r²SCAN gives MoFeNi (space group C2/m, no. 12) a stiffness coefficient c11 of 329 GPa, a stiffness coefficient c12 of 194 GPa, a stiffness coefficient c13 of 122 GPa, a stiffness coefficient c22 of 345 GPa, a stiffness coefficient c23 of 124 GPa and a stiffness coefficient c33 of 409 GPa.
r²SCAN predicts that Ta3Co (space group Pm-3n, no. 223) has an unsigned quadrupole coupling constant (QCC) of Co of 4.37 MHz and a highest pure quadrupole resonance frequency of cobalt of 0.892 MHz.
r²SCAN gives the (100) surface of BaSO4 (space group Pnma, no. 62) (terminated by O (out of 3 O), with S, 2 O (out of 3 O), BaO, BaO and 3 O beneath) a surface relaxation Δz of the outer O atoms (relative to the slab center, outward positive) of -0.31 Å.
r²SCAN predicts that ZrPt2Cu (space group Pmmn, no. 59) has a modulus of rigidity of 70.6 GPa, an elastic modulus (E) of 190 GPa, a Poisson's ratio ν of 0.34, a crystal density of 14.4 g/cm³, a bulk modulus under hydrostatic loading of 202 GPa and a universal anisotropy factor A_U of 0.39.
r²SCAN predicts that Zr3CoGa5 (space group P-62m, no. 189) has a position of the reflectivity dip of 400 nm and a dip reflectance of 47 %.
r²SCAN predicts that RbIrPoO6 (space group P312, no. 149) has a Neel temperature of 409 K, a mean-field critical temperature of 827 K, a paramagnetic Curie–Weiss temperature of 827 K and an energy span of the magnon dispersion of 321 meV.
r²SCAN predicts that the (010) surface of CdAs2 (space group P21/c, no. 14) (8.0 Å film) has a mean NN distance of 2.503 Å, a slab thickness between the outermost nuclei of 8.428 Å and a shortest nearest-neighbor distance of 2.440 Å.
r²SCAN gives ordered Ba0.5Sr2.5Mg2 (space group P4/mmm, no. 123) a modulus of rigidity of 10.7 GPa, an elastic modulus (E) of 26.4 GPa, a Poisson's ratio ν of 0.23, a crystal density of 2.66 g/cm³, a bulk modulus under hydrostatic loading of 16.4 GPa and a universal anisotropy factor A_U of 0.76.
r²SCAN predicts that HfZr2Ni4Bi2Sb2 (space group I-42m) (at 600 K) has a phonon thermal conductivity (κ_ph) of 3.3 W m-1 K-1, a lattice thermal conductivity without isotope scattering of 3.3 W m-1 K-1, a κ_ph with boundary scattering for 100 nm grains of 2.4 W m-1 K-1, a lattice thermal diffusivity of 1.7 mm²/s, a C_V/V of 1.98 MJ/(m³ K) and a heat-capacity-weighted anharmonic phonon linewidth as a percentage of frequency of 1.4.
r²SCAN gives InHf4N3 (space group P63/mmc, no. 194) (remark: metallic, and in good metals electrons carry most of the heat) a ratio of bulk modulus to shear modulus of 1.62, a v_l of 5.31 km s⁻¹, a sound velocity v_T (shear mode) of 3.09 km s⁻¹, an average speed of sound of 3.43 km s⁻¹, a Debye temp. of 422 K and a minimum lattice thermal conductivity of 1.1 W m-1 K-1.
r²SCAN+rVV10 predicts that TlBiPo2 (space group R-3m, no. 166) has a hull distance of 0.0 meV atom⁻¹, an atomization energy per atom of 2.67 eV/atom, a crystal density of 9.43 g/cm³ and a ΔE_f with SOC of -0.115 eV/atom.
r²SCAN gives magnetite (Fe3O4) (space group Fd-3m, no. 227) a largest site-resolved magnetic moment of 3.62 Bohr magnetons, a volume magnetization μ_0M of 0.64 T, a magnitude of the spin polarization at the Fermi level of 100 % and an energetic preference for ferromagnetism over the lowest-lying alternative ordering of -241 meV per magnetic atom. As measured, it has an ordered moment of 4 μB (powder, for Fe, 298 K, A (tetrahedral) site, room temperature uncertain) and a saturation magnetisation of 0.6 T (spinel, 298 K).